PET-MAD-S 1.6 (machine-learned potential) predicts that ScSbSTe2 (space group Cm, #8) has a lowest ω_opt(Γ) (< 0 if imaginary) of -58.80 cm⁻¹.